Calculated properties

When MgZn2S3 [Cmc2_1] (temperature: 300, grain: 20, mass of: Mg, mass: 9.0) is calculated with Boltzmann equation in r2SCAN, with Mg's mass set to 9, the κl,avg (T = 300 K, grain size 20 nm, BTE/r2SCAN, mass of one species altered) is 2.54 W/mK.